[DFT (r2SCAN)] Y3IrO7 (Cmcm): bulk modulus divided by modulus of rigidity = 2.52, longitudinal acoustic velocity = 6.37 km/s, shear wave velocity = 3.24 km/s, mean sound speed = 3.64 km/s, Debye characteristic temperature = 461 K, minimum lattice contribution to the thermal conductivity = 1.3 W m-1 K-1
[HSE06+SOC] double perovskite Ca₂InNbO₆, n-type conduction: Seebeck coefficient at 300 K and a carrier concentration of 1e+18 cm⁻³ = -501 μV K⁻¹, Seebeck coefficient at 300 K and a carrier concentration of 1e+19 cm⁻³ = -308 μV K⁻¹, Seebeck coefficient at 300 K and a carrier concentration of 1e+20 cm⁻³ = -152 μV K⁻¹, Seebeck coefficient at 300 K and a carrier concentration of 1e+21 cm⁻³ = -63 μV K⁻¹